Na3FeO3 in P2_1/c, No. 14 | r2SCAN+U | single-axis rms displacement u_rms (Na, 0 K) 0.065 Å | single-axis rms displacement u_rms (Fe, 0 K) 0.041 Å | single-axis rms displacement u_rms (O, 0 K) 0.062 Å